Al₄AsBi₂Sb (P2/m) by N12 → DOS near E_F (about ±0.2 eV) 0.406 states/eV per atom
CoGe₂NiSi₂ (R3m) by DFT-r2SCAN → DOS near E_F (about ±0.2 eV) 0.190 states/eV per atom, free-carrier plasma energy averaged over all directions 5.360 eV, intraband plasma energy for polarisation parallel to the basal plane 5.400 eV, Drude plasma energy ħω_p along the c axis 5.281 eV, ρ × λ (directional average) 16.18 10⁻¹⁶ Ω m², bulk resistivity × MFP, basal plane 15.98 10⁻¹⁶ Ω m²